Calculated properties

1. YScN$_2$ in C2/m, #12: r²SCAN conventional cell volume (Z = 6) 314.4 Å³, volume per atom 13.10 Å³
2. SrZnGe in P6$_3$/mmc, #194: r²SCAN volume of the conventional unit cell (6 atoms) 146.6 Å³
3. HfNiGe in F-43m: vdW-DF-cx unit cell volume (Z = 4) 197.3 Å³
4. TiMoTe4 in P-6m2: rVV10 unit cell volume 165.4 Å³, number of atoms in the cell 6
5. C$_8$H$_6$Se$_2$ in P2$_1$/c, #14: r2SCAN+D4 unit-cell volume 389.5 Å³, number of atoms in the cell 32, volume per atom 12.17 Å³
6. RbSc$_3$F$_{10}$ in Pmma, #51: r²SCAN unit cell volume 397.0 Å³, number of formula units Z 2, volume per atom 14.18 Å³
7. AgV$_2$Sb$_3$ in P$\bar{4}$m2, #115: r²SCAN conventional cell volume 119.4 Å³, number of formula units Z 1
8. Rb2V2OS2 in I4/mmm: r2SCAN+rVV10 volume of the conventional unit cell 280.0 Å³, number of formula units Z 2
9. NaCuCo$_2$O$_4$ in P$\bar{3}$m1, #164: r2SCANh cell volume V 75.76 Å³, number of formula units Z 1, volume per atom 9.470 Å³
10. ZrNb$_2$N in P4/nmm, #129: MACE-MPA-0 (machine-learned potential) cell volume (8 atoms) 123.9 Å³, volume per atom 15.49 Å³
11. LaLuInF$_7$ in Amm2, #38: SevenNet-0 (machine-learned potential) cell volume V (20 atoms) 370.3 Å³
12. MnCoFe$_6$Pt$_2$Ni$_6$ in Cm, #8: PET-OMat-S (machine-learned potential) volume of the unit cell (32 atoms) 383.9 Å³